DFT results

Rb4PtPd (space group R-3m, No. 166) by DFT-PBEsol => volume of the conventional unit cell (hexagonal axes) 725.0 Å³, number of formula units Z 3, volume per atom 40.28 Å³
KSr3Ir2Ta2O12 (space group Pn-3) by DFT-r2SCAN => volume of the conventional unit cell 502.0 Å³, number of formula units Z 2, volume per atom 12.55 Å³
Fe3Co4Ni (space group Amm2, No. 38) by EAM (force field) => volume of the conventional unit cell 179.4 Å³, number of atoms in the cell 16
wurtzite SnC (space group P63mc, No. 186) by optB86b-vdW => volume of the conventional unit cell 64.83 Å³, number of formula units Z 2
Pb3Cd2S2Te3 (space group Cm, No. 8) by PET-OMAD-S (machine-learned potential) => volume of the conventional unit cell (20 atoms) 550.7 Å³
Y3PdZn3Si2 (space group P-62m, No. 189) by PET-OMat-S (machine-learned potential) => volume of the conventional unit cell (Z = 1) 174.7 Å³
Ni4Hf4S11 (space group P-3m1, No. 164) by DFT-r2SCAN => volume of the conventional unit cell 386.7 Å³, number of atoms in the cell 19, volume per atom 20.35 Å³
Ba5Mn5O14 (space group Ama2, No. 40) by DFT-r2SCAN => volume of the conventional unit cell 1306 Å³, number of atoms in the cell 96, volume per atom 13.60 Å³